DFT results

La3Li3S8Sn2 (#160) | r2SCAN | enthalpy of formation: -1.67 eV/atom
Ag2Ba2Pt8Zn7 (#12) | r2SCAN | enthalpy of formation: -0.57 eV/atom
ordered RuGe0.75Sn0.25 (#146) | PBE+rVV10L (remark: doubtful: it includes the strain energy of another functional's geometry) | enthalpy of formation: -0.20 eV/atom
chalcopyrite GeMgP2 | r2SCAN | enthalpy of formation: -0.40 eV/atom
ZnNiGa2S4 (I-4) | r2SCAN | enthalpy of formation: -0.68 eV/atom
Cd2BiI (R-3m) | r2SCAN | enthalpy of formation: -0.14 eV/atom
CrCsF3 (#152) | r2SCAN+U | enthalpy of formation: -2.85 eV/atom
Al2As2InP (#119) | PET-OMAD-S (machine-learned potential) | enthalpy of formation: -0.37 eV/atom
Ac2CsCuSe4 (#122) | r2SCAN+rVV10 | enthalpy of formation: -1.76 eV/atom
perovskite AlCTi3 | PBEsol | enthalpy of formation: -0.64 eV/atom
Au2Si2Sr (#139) | r2SCAN | enthalpy of formation: -0.52 eV/atom
RhAgCu2 (P3m1) | r2SCAN | enthalpy of formation: 0.14 eV/atom
Li5Mn2N8Sr4 (#5) | r2SCAN | enthalpy of formation: -0.77 eV/atom
CaPd2Y (#225) | r2SCAN | enthalpy of formation: -0.78 eV/atom
AsI2Y2 (#164) | r2SCAN+rVV10 | enthalpy of formation: -1.73 eV/atom
PRuTa (#189), spin polarisation off | r2SCAN | enthalpy of formation: -0.75 eV/atom
CrF2O (#9) | r2SCAN+U | enthalpy of formation: -2.44 eV/atom
Li2MgSn (#225) | r2SCAN | enthalpy of formation: -0.36 eV/atom
ThCr2Si2-type BaCu2S2 | r2SCAN+rVV10 | enthalpy of formation: -1.14 eV/atom
AlCTiW (#186) | PW91 | enthalpy of formation: -0.52 eV/atom
Cu2Ru (#139) | PET-OMat-S (machine-learned potential) | enthalpy of formation: 0.24 eV/atom
BrCsI (#139) | r2SCAN+rVV10 | enthalpy of formation: -1.36 eV/atom
Cd2Te3Tl2 (#58) | r2SCAN | enthalpy of formation: -0.45 eV/atom
H8RuSr (#68) | r2SCAN | enthalpy of formation: -0.30 eV/atom